Zn2CdAsI3 in Pm, monoclinic
functional: r2SCAN+rVV10
per-atom electron population of the occupied As(4p) states: 4.6
occupied As 4p band center relative to the valence band maximum: -1.70 eV
per-atom electron population of the occupied I(5p) states: 5.6
occupied I 5p band center relative to the valence band maximum: -2.47 eV

MnBaGe2Cl8 in P-1, triclinic
functional: r2SCAN+U+rVV10
per-atom electron population of the occupied Ge(4p) states: 1.6
per-atom electron population of the occupied Cl(3p) states: 5.5
occupied Cl 3p band center relative to the valence band maximum: -2.59 eV

WBa4N4Cl2 in P2_1/m, monoclinic
functional: r2SCAN+rVV10
per-atom electron population of the occupied Ba(5p) states: 6.0
occupied Ba 5p band center relative to the valence band maximum: -12.15 eV
per-atom electron population of the occupied W(5d) states: 3.9
occupied W 5d band center relative to the valence band maximum: -2.87 eV
per-atom electron population of the occupied N(2p) states: 4.4
occupied N 2p band center relative to the valence band maximum: -1.50 eV

Au3K5Rb2O2 in I4/mmm, tetragonal
functional: r²SCAN
per-atom electron population of the occupied Rb(4p) states: 6.0
occupied Rb 4p band center relative to the valence band maximum: -11.68 eV
per-atom electron population of the occupied K(3p) states: 6.0
occupied K 3p band center relative to the valence band maximum: -13.78 eV
per-atom electron population of the occupied Au(5d) states: 10
occupied Au 5d band center relative to the valence band maximum: -3.25 eV